| Compound | Space group | Case | Method | Remark | Result |
|---|---|---|---|---|---|
| Ca2LaSe3 | P-3m1 | - | r2SCAN+rVV10 | - | volume per atom 26 A^3/atom |
| C8H13CdCl2N5O4 | P-1, No. 2 | - | r2SCAN+rVV10 | - | single-crystal elastic constant C11 34.7 GPa; single-crystal elastic constant C12 22.6 GPa; single-crystal elastic constant C13 17.1 GPa; single-crystal elastic constant C22 31.4 GPa; single-crystal elastic constant C23 15.2 GPa; single-crystal elastic constant C33 33.7 GPa |
| C17H17BrO5 | P2_1, No. 4 | - | r2SCAN+rVV10 | - | ΔE_f -0.3 eV per atom |
| YNi2Al | P6_3/mmc, No. 194 | - | r2SCAN | - | Fermi-level DOS projected onto Y 4d orbitals (per eV per Y atom) 0.50; Fermi-level DOS projected onto Ni 3d orbitals (per eV per Ni atom) 0.34; Fermi-level DOS projected onto Al 3p orbitals (per eV per Al atom) 0.54 |
| SrCaMgAs2 | Cmc2_1, No. 36 | - | r2SCAN and r2SCAN+rVV10 | signs depend on the cell's orientation | electronic contribution to the electro-optic coefficient r23 -0.72 pm/V; electronic contribution to the electro-optic coefficient r42 -0.72 pm/V; electronic contribution to the electro-optic coefficient r33 0.72 pm/V; electronic contribution to the electro-optic coefficient r51 0.59 pm/V; electronic contribution to the electro-optic coefficient r13 0.59 pm/V |
| Tl4PbCdO8 | R3m | - | r2SCAN | - | N(E_F) 0.046 per eV per atom |
| Sr2Y2CP2 | P4mm, No. 99 | - | r2SCAN | - | volume per atom 29 A^3/atom |
| Sr2Fe2(PO4)3F2 | P-1, No. 2 | - | HSE06 | - | largest magnitude of the magnetisation integrated over one Fe-centred atomic sphere 4.01 μB; largest magnitude of the magnetisation integrated over one O-centred atomic sphere 0.14 μB |
| KCuS | P6_3/mmc, No. 194 | - | HSE06 | - | density 3.390 g/cm³; average nearest-neighbor distance ⟨d_NN⟩ 2.646 Å; unit cell dimension a 4.004 Å; c 9.503 Å; ⟨d⟩ from the Cu site to its 3 NNs 2.312 Å |
| Rb2KI2 | P4/nmm, No. 129 | (110) slab | r2SCAN+rVV10 | - | WF 1.9 eV |
| MgVO3 | Cmcm, No. 63 | - | HSE06 | - | Young's modulus calculated with HSE06 106 GPa; modulus of rigidity (G) 39 GPa; K 121 GPa; minimum single-crystal shear modulus G_min 21.3 GPa |
| Hf3Ni4Sb4 | I-42m, No. 121 | (101) slab, terminated by a half-occupied layer of Sb, with Ni beneath, from the bulk band edges | HSE06 | - | surface EA 3.8 eV |
| K3Au5Tl | Imma | - | r2SCAN | - | average partial charge on potassium by Bader partitioning 0.77 e; average partial charge on gold by Bader partitioning -0.44 e; average partial charge on thallium by Bader partitioning -0.11 e |
| gamma-WO3 | - | - | Slack's formula on r2SCAN+U's elastic constants | - | lattice thermal conductivity at 300 K from the Slack model 8.2 W/mK |
| Ba5Ga5Ge | P-6m2, No. 187 | - | r2SCAN | - | single-crystal elastic constant C11 56.1 GPa; single-crystal elastic constant C12 11.7 GPa; single-crystal elastic constant C13 24.0 GPa; single-crystal elastic constant C33 65.9 GPa; single-crystal elastic constant C44 19.7 GPa |
| ordered ZnTe0.5Se0.5 | P3m1, No. 156 | - | r2SCAN+rVV10 and r2SCAN | - | k²_max (thickness-shear mode) 0.7 %; maximum e_31,f 0.19 C m⁻²; energy-harvesting figure of merit FOM_max 0.4 GPa |
| K2NaAlP2 | Ibam | neutral K vacancy, K-rich | r2SCAN+rVV10 | - | energy of formation with atoms fixed at their unrelaxed positions 2.26 eV |
| cubic perovskite SrTiO3 | - | niobium incorporated on the titanium sublattice (NbTi) | r2SCAN with HSE06 band edges | further charges may be stable; The perfect crystal gains by a distortion that a defect or a carrier set off in another calculation, so it is probably unstable at 0 K, and these numbers are for the undistorted form | transition level ε(0/+) measured from the VBM 3.34 eV; transition level ε(0/+) measured down from the CBM 0.00 eV |
| Li2CuPS4 | I-42m | - | DSH | - | onset energy of strong light absorption (abs. coeff. 10/μm) 3.785 eV; R(589 nm) 17.33 %; refractive index at a wavelength of 589 nm 2.426; k at 589 nm 0.000; refractive index at a wavelength of 193 nm 2.415; k at 193 nm 0.879 |
| Cu2CdSnSe2S2 | C2, No. 5 | conduction electrons | HSE06 + SOC | - | thermoelectric power at 900 K and a carrier density of 1e+18 cm⁻³ -369 uV/K; thermoelectric power at 900 K and a carrier density of 1e+19 cm⁻³ -195 uV/K; thermoelectric power at 900 K and a carrier density of 1e+20 cm⁻³ -80 uV/K |
| Ag3MgAlSiO6 | P-6c2 | - | r2SCAN | - | ΔE_f -2.0 eV per atom |
| InF3 | R-3c | holes | HSE06 + SOC | - | thermoelectric power at 300 K and a carrier density of 1e+18 cm⁻³ 750 uV/K; thermoelectric power at 300 K and a carrier density of 1e+19 cm⁻³ 551 uV/K; thermoelectric power at 300 K and a carrier density of 1e+20 cm⁻³ 353 uV/K |
| LaAgZnGa2 | I-4m2, No. 119 | - | r2SCAN | - | colour parameter L* 77; CIELAB red-green coordinate a* 0.00; yellowness (b*) -1; chroma C* 1 |
| Mg3Si9B36C | R3m, No. 160 | - | r2SCAN | - | energy above hull (E_hull) 0.0 meV/atom; cohesive energy of the solid 5.80 eV per atom; density 2.51 g/cm³ |
| Ta3Mo2 | R-3m, No. 166 | - | r2SCAN | - | single-crystal elastic constant C11 324 GPa; single-crystal elastic constant C12 187 GPa; single-crystal elastic constant C13 188 GPa; single-crystal elastic constant C33 303 GPa; single-crystal elastic constant C44 106 GPa; single-crystal elastic constant C14 17.7 GPa |
| AlBN2 | R3m, No. 160 | P = 5 GPa | DD-RSH-CAM | - | theoretical band-gap energy 5.1 eV |
| NaPO3 | P-1, No. 2 | - | r2SCAN | - | DOS effective mass m_d* of the conduction band 0.53 m_0; CB effective density of states at 300 K 9.7e+18 cm^-3; E_CB2 − E_CB1 1.99 eV; valence-band hole effective mass 17 m_0; DOS effective mass m*_DOS (holes) 15 m_0; effective density of states for holes at T = 300 K 1.4e+21 cm^-3 |
| HfMo6S8 | R-3 | - | r2SCAN | - | modulus of rigidity (G) 52 GPa; Young's modulus (Y) 137 GPa |
| Sc2PtAuGe2 | P3m1, No. 156 | - | r2SCAN | - | Fermi-level DOS projected onto Sc 3d orbitals (per eV per Sc atom) 0.37; Fermi-level DOS projected onto Pt 5d orbitals (per eV per Pt atom) 0.23; Fermi-level DOS projected onto Au 5d orbitals (per eV per Au atom) 0.087; Fermi-level DOS projected onto Ge 4s orbitals (per eV per Ge atom) 0.016; Fermi-level DOS projected onto Ge 4p orbitals (per eV per Ge atom) 0.24 |
| monoclinic Ga2Se3(010)/cubic BaF2(110) stack, fit 2 | - | - | r2SCAN+rVV10 with HSE06 band edges | - | band offset VBM(Ga2Se3) − VBM(BaF2) 3.84 eV; band offset CBM(Ga2Se3) − CBM(BaF2) -2.94 eV |
| CsCO3 | P2_1/c, No. 14 | - | HSE06 | - | theoretical smallest valence-to-conduction band separation at the same k-point 6.53 eV; theoretical band gap with SOC 6.48 eV |
| Mg3Rh4Al | Im-3m, No. 229 | - | r2SCAN | - | theoretical band-gap energy 0.0 eV |